crystal & theory & remark & result \\
\hline
Pd on top of HfO$_{2}$ & r2SCAN meta-GGA & a learned potential made the glass; this method failed a lab check: effective work function on HfO₂ & effective work function 4.94 eV \\
crystalline TaTi on amorphous ZrO2 with 7 O/nm² between them & r2SCAN meta-GGA & a learned potential made the glass; this method failed its lab check & effective work function 3.678 eV \\
V$_{3}$Al on top of SiO$_{2}$ & r2SCAN meta-GGA & a learned potential made the glass & effective work function 3.95 eV; vacuum work function of the separated metal slab 4.11 eV; work of separation W$_{sep}$ without relaxation 1.36 J m-2 \\
AgRu on amorphous SiO2 & r2SCAN meta-GGA & a learned potential made the glass & effective work function 3.94 eV; vacuum work function of the separated metal slab 4.08 eV; work of separation W$_{sep}$ without relaxation 0.210 J m-2 \\
RuTa on amorphous Al2O3 & r2SCAN meta-GGA & a learned potential made the glass; this method failed a lab check: effective work function on HfO₂ & effective work function 4.01 eV \\
largely disordered BeTl on top of Al$_{2}$O$_{3}$, with 7 O/nm² at the interface & r2SCAN meta-GGA & a learned potential made the glass; this method failed its lab check & effective work function 4.305 eV \\
Co$_{3}$Hf on top of ZrO$_{2}$ & r2SCAN meta-GGA & a learned potential made the glass; this method failed a lab check: effective work function on HfO₂ & effective work function 4.003 eV \\